Computed values

Crystal, Space group, Method, Result
La₆As₂PF₆, P3̄1m, DFT (r2SCAN), conventional cell volume 321.4 Å³; number of formula units Z 1
HgMg3S4, R3m, PET-MAD-S 1.6+D3(BJ) (machine-learned potential), conventional cell volume (hexagonal axes) 556.3 Å³; number of formula units Z 3